Simulation summary

DFT-PBEsol run on scandium indium gallium nitride Sc3In3GaN7 in R3m, No. 160, +0.5% biaxial strain in the (0001) plane finished: calculated Eg^dir = 0.910 eV
r2SCAN+rVV10 with HSE06 band edges run on PrBr3 (10-10) (P6_3/m)/GaAs (110) (F-43m) heterostructure, coincidence cell 3 (remark: 4f levels left out) finished: band offset VBM(PrBr3) − VBM(GaAs) = -2.59 eV, band offset CBM(PrBr3) − CBM(GaAs) = 0.409 eV
DFT-r2SCAN run on rubidium copper fluoride Rb4CuF7 in C2/m, No. 12 finished: zz component of the Cu electric-field-gradient tensor in its principal axis system = 11.4 ×10²¹ V/m², (Vxx − Vyy)/Vzz at the Cu site = 0.13, Cu quadrupolar coupling constant CQ (absolute value) = 60.7 MHz, maximum copper nuclear quadrupole resonance (NQR) frequency = 30.4 MHz
DFT-PBEsol run on C4H14Cl2CoN2O6 in P2_1/c, No. 14 finished: net spin moment = 0.1 μ_B/atom
DFT-r2SCAN run on TaO(PO4) in Cc, No. 9 finished: electron band mass = 1.00 m_e
r2SCAN+U run on Sr3ScCrO6 in R-3c, neutral Sr vacancy, Sr-rich finished: change in total magnetic moment = 2 μ_B
r2SCAN+rVV10 run on AgGa(IO3)4 in P-1 finished: average QTAIM charge of Ag = 0.75 e, average QTAIM charge of Ga = 2.08 e, average QTAIM charge of I = 2.72 e, average QTAIM charge of O = -1.14 e
DFT-r2SCAN run on hafnium niobium ruthenium boride HfNb2Ru5B2 in Cmmm, No. 65 finished: small-sphere absorption in water over the 400–700 nm range = 6.1 μm²/μm³, small-sphere absorption in water over the 700–1350 nm range = 1.7 μm²/μm³
DFT-HSE06 run on tin lead selenide SnPb4Se5 in R-3m, No. 166 finished: calculated bandgap energy = 0.6 eV
DFT-r2SCAN run on Ba2MgNbO6 in Fm-3m finished: Im ε_inter at ħω = 0.5 eV = 6.5, Im ε_inter at ħω = 0.75 eV = 3.2, Im ε_inter at ħω = 1 eV = 1.1, Im ε_inter at ħω = 1.25 eV = 0.57, Im ε_inter at ħω = 1.5 eV = 0.39, Im ε_inter at ħω = 2 eV = 0.07
DFT-r2SCAN run on NiRh3Zn2 in Cmmm finished: partial DOS of Ni 3d states at EF per eV and Ni atom = 0.37, partial DOS of Rh 4d states at EF per eV and Rh atom = 0.65, partial DOS of Zn 3d states at EF per eV and Zn atom = 0.017
r2SCAN+rVV10 run on Bi7Sb5 in Cm finished: DOS(EF) = 0.016 per eV per atom
r2SCAN with HSE06 band edges run on MgZnO2 in P3m1, Zn vacancy, in the growth that favours it most (remark: further charges may be stable) finished: defect formation energy ΔHD,q (q = +2, EF = EV) = 3.75 eV, defect formation energy ΔHD,q (q = +1, EF = EV) = 4.36 eV, defect formation energy ΔHD,q (q = -1, EF = EV) = 5.40 eV, defect formation energy ΔHD,q (q = -2, EF = EV) = 7.62 eV
DFT-r2SCAN run on bismuth rhodium oxide BiRhO3 in R3c, No. 161 finished: DOS effective mass md* of the conduction band = 1.9 m_e, effective density of states in the conduction band at 300 K = 6.7e+19 per cm³, energy separation between the two lowest conduction bands = 0.00 eV, mh* = 1.6 m_e, density of states effective mass of holes = 5.2 m_e, hole effective density of states (Nv) at 300 K = 3e+20 per cm³
r2SCAN+rVV10 run on indium selenide InSe in R-3, No. 148 finished: density ρ = 4.60 g cm⁻³, energy above the convex hull of competing phases = 90 meV atom⁻¹, E_coh per atom = 3.24 eV/atom; vs measured: InSe (phase not stated): density 5.55 g/cm³
DFT-r2SCAN run on cadmium lead fluoride CdPbF6 in R-3, No. 148 finished: min. optical phonon freq. at Γ (imag. as negative) = 91.68 cm⁻¹
DFT-r2SCAN run on Ta-Mn-Ru compound Ta2MnRu in Fm-3m, No. 225 (remark: metallic, and in good metals electrons carry most of the heat) finished: K/G = 2.51, longitudinal sound velocity = 5.30 km/s, transverse speed of sound = 2.70 km/s, average acoustic velocity = 3.03 km/s, Debye characteristic temperature = 366 K, amorphous limit of the lattice thermal conductivity = 0.98 W/mK
DFT-r2SCAN run on Na4Y2ScInS8 in C2/m, No. 12, +3% biaxial strain in the (100) plane, other dimensions held finished: median optical transition energy = 6.042 eV, strain energy per atom = 13.64 meV atom⁻¹, half-trace of the in-plane stress tensor (compression negative) = 3.200 GPa
DFT-r2SCAN run on francium sodium niobium oxide FrNa2NbO4 in I-42m, No. 121 finished: average atomic basin volume of francium from Bader analysis = 37.0 Å^3, average atomic basin volume of sodium from Bader analysis = 9.7 Å^3, average atomic basin volume of niobium from Bader analysis = 12.0 Å^3, average atomic basin volume of oxygen from Bader analysis = 19.9 Å^3
DFT-r2SCAN run on gadolinium boride GdB4 in P4/mbm, No. 127 finished: elastic constant C11 = 455 GPa, elastic constant C12 = 71.9 GPa, elastic constant C13 = 33.9 GPa, elastic constant C33 = 448 GPa, elastic constant C44 = 123 GPa, elastic constant C66 = 144 GPa
DFT-PBEsol run on cesium aluminum hydride Cs2AlH5 in P4/mmm, No. 123 finished: min. optical phonon freq. at Γ (imag. as negative) = 54.50 cm⁻¹, direction-averaged optical dielectric constant = 3.426, directionally averaged long-wavelength refractive index = 1.851, birefringence Δn (ne − no) = 0.143
r2SCAN with HSE06 band edges run on ordered Mg0.5Hg0.5SiP2 in I-4, No. 82, point defect Va_{Si}, site 2d at 0 0.5 0.75, in the growth that favours it most (remark: further charges may be stable) finished: defect formation energy with EF halfway between the VBM and CBM = 2.29 eV
r2SCAN+U run on SrMoAsO6 (10-10) surface in P312, No. 149, outermost layer 2 O, subsurface Sr, from the bulk band edges finished: surface EA = 2.6 eV
DFT-r2SCAN run on V2WO8 in Cm finished: peak electromechanical coupling k² of the shear thickness mode = 12.4 %, thin-film piezo coefficient e31f (max.) = 1.75 C/m², maximum piezoelectric energy-harvesting figure of merit (FOM) = 21.5 GPa
DFT-r2SCAN run on ordered Cd0.2Zn0.8Se in P3m1, No. 156 finished: atomic volume = 24 Å³/atom
DFT-r2SCAN run on indium aluminum arsenide In2AlAs3 in C222_1, No. 20 (remark: without LO-TO splitting) finished: maximum zone-center phonon frequency (no LO-TO splitting) = 349 cm⁻¹
DFT-PBEsol run on InCuAl2O4 in P-6m2 finished: min. optical phonon freq. at Γ (imag. as negative) = 58.23 cm⁻¹
DFT-r2SCAN run on Li2ZrWN4 in Pmn21 finished: dNN(W–N) = 1.86 Å, dNN(Li–N) = 2.07 Å, dNN(Zr–N) = 2.08 Å
DFT-r2SCAN run on Zr-Nb-Al compound Zr2NbAl2 in P4/mbm, No. 127 finished: elastic constant C11 = 200 GPa, elastic constant C12 = 67.5 GPa, elastic constant C13 = 89.1 GPa, elastic constant C33 = 155 GPa, elastic constant C44 = 102 GPa, elastic constant C66 = 83.3 GPa
DFT-r2SCAN run on nickel gold phosphide Ni3AuP8 in R-3, No. 148 finished: K0 = 147 GPa
r2SCAN+rVV10 run on Pb2HgO2IBr in Cm finished: average QTAIM charge of Pb = 1.30 e, average QTAIM charge of Hg = 0.86 e, average QTAIM charge of O = -1.13 e, average QTAIM charge of I = -0.55 e, average QTAIM charge of Br = -0.65 e
DFT-HSE06 run on ordered Zn0.625Hg0.375S in P3m1, No. 156 finished: calculated bandgap energy = 1.4 eV